DFT results

Cu2InTeS2 (Cc, monoclinic) by HSE06 => theoretical energy gap 0.00 eV
(001)-oriented dipotassium hexabromoosmate surface (C2/m, monoclinic), 11.9-Å-thick slab by r²SCAN => theoretical energy gap 0.28 eV
V5W3O20 (vanadium tungsten oxide) (P-1, triclinic) by r2SCAN+U => theoretical energy gap 0.68 eV
VMoB2 (Amm2) by r²SCAN => theoretical energy gap 0.00 eV
LaSc6AlN8 (lanthanum scandium aluminum nitride) (C2/m, monoclinic) by r²SCAN => theoretical energy gap 0.00 eV
RbLi2ScSb2 (P-3m1) by HSE03 => theoretical energy gap 0.84 eV
intermetallic MnAgAu (I4mm, tetragonal) by r²SCAN => theoretical energy gap 0.00 eV
half-Heusler HfPtSn by HSE06 => theoretical energy gap 1.22 eV